Calculated properties

Within r2SCAN shifted to the HSE06 gap + SOC, TlCaTeI in R3m is found to have a refractive index at 589 nm (across c) of 2.73 and a refractive index at 589 nm (along c) of 2.77.

SrGe₃S₄ in Pm was studied in r2SCAN shifted to the HSE06 gap, where its refractive index at 589 nm (at 22° from a) equals 3.21, its refractive index at 589 nm (at 24° from c) equals 3.40 and its refractive index at 589 nm (along b) equals 4.05.

Within r2SCAN+rVV10 shifted to the HSE06 gap, 4H-cadmium bromide is found to have a refractive index at 589 nm (across c) of 2.06 and a refractive index at 589 nm (along c) of 2.03. Experiment gives CdBr2 (R-3m) a refractive index of 2.027 (at 589 nm, middle principal value).

C₁₄H₁₃NO₂ in P1̄ was studied in r2SCAN+rVV10 shifted to the HSE06 gap, where its refractive index at 589 nm (at 40° from c) equals 1.59, its refractive index at 589 nm (at 18° from a) equals 1.95 and its refractive index at 589 nm (at 41° from b) equals 2.16.